DFT results

hexagonal AsCrTi [P$\bar{6}$2m, hexagonal] | MACE-MPA-0 (machine-learned potential) | conventional cell volume 127.1 Å³ | number of formula units Z 3
tetragonal AsAuCa [P4/nmm, tetragonal] | mBEEF | unit-cell volume (Z = 2) 131.5 Å³
monoclinic KP$_2$S$_6$Sb [Pc, monoclinic] | r²SCAN | volume of the unit cell (20 atoms) 514.0 Å³ | volume per atom 25.70 Å³
AgScTe2 [R3m] | r2SCAN+rVV10 | unit cell volume (hexagonal axes, Z = 3) 345.0 Å³
monoclinic AsCsZn [C2/m, monoclinic] | MS0 | unit-cell volume (Z = 4) 401.5 Å³
Hg6Si2O7 [C2/m] | r²SCAN | volume of the conventional unit cell (Z = 2) 511.8 Å³ | volume per atom 17.06 Å³
cubic Co$_4$HfMo [F$\bar{4}$3m, cubic] | PBEsol | unit cell volume (Z = 4) 293.1 Å³
monoclinic CuIrO$_6$Ta [Pc, monoclinic] | r2SCAN+U | unit cell volume (Z = 2) 197.5 Å³
tetragonal Ga$_2$Y [I4$_1$/amd, tetragonal] | r2SCAN+SOC | cell volume V 250.2 Å³ | number of formula units Z 4
tetragonal Ga$_2$LaTi$_2$ [I4/mmm, tetragonal] | MS-PBEl | unit cell volume 213.9 Å³ | number of formula units Z 2
cubic AlCoSc$_4$ [F$\bar{4}$3m, cubic] | revTPSS | unit cell volume 1880 Å³ | number of atoms in the cell 96
VRu2Ga [P42/mmc] | r²SCAN | unit cell volume 214.4 Å³ | number of formula units Z 4 | volume per atom 13.40 Å³